DFT results

[r2SCAN meta-GGA] Hf4Ir3Pd (Pm): Vzz at the Pd nucleus = -4.96 ×10²¹ V/m², asymmetry parameter η of the Pd EFG tensor = 0.60, magnitude of CQ(Pd) = 79.1 MHz, highest zero-field quadrupole resonance frequency of the Pd nuclei = 22.4 MHz
[r2SCAN meta-GGA] Ra2EuB6O12 (R-3): Vzz at the Ra nucleus = 25.9 ×10²¹ V/m², asymmetry parameter η of the Ra EFG tensor = 0.00, Vzz at the Eu nucleus = -16.0 ×10²¹ V/m², asymmetry parameter η of the Eu EFG tensor = 0.00, magnitude of CQ(Eu) = 350 MHz, highest zero-field quadrupole resonance frequency of the Eu nuclei = 105 MHz